{"compound": "LuTl2InCl6", "space_group": "R3, rhombohedral", "method": "mBEEF", "volume of the unit cell (hexagonal axes, Z = 3) [Å³]": 1036}
{"compound": "iron (Fe)", "space_group": "Fm-3m, cubic", "method": "GGA-PBE", "remark": "doubtful", "conventional cell volume (4 atoms) [Å³]": 40.91, "volume per atom [Å³]": 10.23}